Simulation summary

Calculations on Ag2HgSnTeS3 (space group Cm) with r²SCAN+rVV10 yield a magnetic moment of 0.00 μB per formula unit.